DFT results

We ran r2SCAN with HSE06 band edges on interstitial H in AgGa3As2Se2 in P-4m2 (in the growth that favours it most) (remark: further charges may be stable) and found that its formation energy for E$_F$ in the middle of the band gap is 1.49 eV.

When cubic disilver sulfate in Fd$\bar{3}$m is calculated with r2SCAN, the average Bader volume of Ag is 16.6 Å^3, the average Bader volume of S is 3.5 Å^3 and the average Bader volume of O is 12.7 Å^3.

We ran r2SCAN on orthorhombic CdInCrS$_4$ in Imma and found that its E$_{hull}$ is 24 meV per atom, its cohesive energy is 3.57 eV atom⁻¹ and its ρ$_{calc}$ is 4.54 g cm⁻³.

When trigonal lithium hexathiohypodiphosphate in P$\bar{3}$m1 is calculated with r2SCAN, the ΔE$_f$ is -1.02 eV atom⁻¹.

We ran r2SCAN on monoclinic Ca$_2$Cu$_2$Ge in C2/c and found that its zz component of the Ca electric-field-gradient tensor in its principal axis system is 1.68 ×10²¹ V/m², its asymmetry parameter of the electric field gradient at Ca is 0.76, its magnitude of C$_Q$(Ca) is 1.66 MHz, its highest zero-field quadrupole resonance frequency of the Ca nuclei is 0.334 MHz, its zz component of the Cu electric-field-gradient tensor in its principal axis system is 8.97 ×10²¹ V/m² and its asymmetry parameter of the electric field gradient at Cu is 0.07.

We ran PBEsol on dolomite CaMgC$_2$O$_6$ (uniaxial [11$\bar{2}$0] strain of +1.6%) (remark: doubtful: two programs disagree under PBEsol) and found that its electron effective mass m* is 1.87 m0.

When ScTa3O9 in C2/c is calculated with r2SCAN+rVV10, the bulk modulus B$_0$ is 28 GPa.

We ran r2SCAN+U on monoclinic Ni$_2$P$_5$O$_{15}$ in P2/c (T = 300 K) and found that its phonon frequency below which 50% of the heat is carried for a grain size of 100 nm is 68 cm-1 and its phonon frequency below which 90% of the heat is carried for a grain size of 100 nm is 188 cm-1.

When trigonal thulium(III) hydride in P$\bar{3}$c1 is calculated with r2SCAN + SOC (remark: The undoped crystal's own electrons and holes change the coefficient by 10 μV/K or more up to 10¹⁹ per cm³ at 300 K, up to 10²⁰ at 600 K and up to 10²⁰ at 900 K, and the second set's often at heavier doping and lower temperature too. Those values hang on the gap, and on giving electrons and holes the same relaxation time. r2SCAN can close a real gap. In the DFT code and without spin-orbit coupling, HSE06 gives these bands a gap of 0.12 eV), the intrinsic electron or hole concentration at 300 K is 1.6e+19 cm^-3, the intrinsic electron or hole concentration at 600 K is 3.1e+19 cm^-3 and the intrinsic electron or hole concentration at 900 K is 4.8e+19 cm^-3.

We ran HSE06 on Ca3CuNi2(PO4)4 in C2/c and found that its calculated E$_g$ (direct) is 4.03 eV.

When tetragonal Hf$_4$CuGa in P4/mcc is calculated with r2SCAN, the imaginary part of the interband dielectric function at 3 eV is 11 and the imaginary part of the interband dielectric function at 5 eV is 7.8.

We ran r2SCAN + SOC on n-type carriers in orthorhombic lanthanum(III) iodide in Cmcm and found that its thermopower S with 1e+18 carriers/cm³ at 900 K is -692 μV K⁻¹, its thermopower S with 1e+19 carriers/cm³ at 900 K is -494 μV K⁻¹, its thermopower S with 1e+20 carriers/cm³ at 900 K is -298 μV K⁻¹ and its thermopower S with 1e+21 carriers/cm³ at 900 K is -116 μV K⁻¹.